According to r2SCAN+rVV10, Ag₂Br₄Cl (space group C2/m) has a solar absorptance α_s (opaque) of 78 %, a VLT (10 nm film) of 56 %, a spectral width of the indefinite-permittivity range of 0.00 eV and an interband ε_2 averaged over 800–2500 nm of 4.9. According to r2SCAN+rVV10, ordered Rb₀.₅K₀.₅HgAs (space group P-3m1) has a solar absorptance α_s (opaque) of 68 %, a VLT (10 nm film) of 49 %, a spectral width of the indefinite-permittivity range of 0.00 eV and an interband ε_2 averaged over 800–2500 nm of 7.7. At the r2SCAN+rVV10 level, TlAuSnTe2 (space group P2/c) shows a solar absorptance α_s (opaque) of 53 %, a VLT (10 nm film) of 22 %, a spectral width of the indefinite-permittivity range of 0.00 eV and an interband ε_2 averaged over 800–2500 nm of 14. According to r²SCAN, YNiBi (space group P6₃mc) has a solar absorptance α_s (opaque) of 52 %, a VLT (10 nm film) of 22 %, a spectral width of the indefinite-permittivity range of 0.00 eV and an interband ε_2 averaged over 800–2500 nm of 13.